| crystal | symmetry | method | Curie–Weiss temperature [K] |
|---|---|---|---|
| Ag2RuF6 | C2/m | r2SCAN meta-GGA | -0.44 |